{"compound": "KZn2BO3Br2", "space_group": "R32", "system": "calculated at 300 K", "method": "r²SCAN", "frequency at which the normalised accumulated lattice thermal conductivity for 100 nm crystallites reaches 50% [cm^-1]": 51, "frequency at which the normalised accumulated lattice thermal conductivity for 100 nm crystallites reaches 90% [cm^-1]": 153}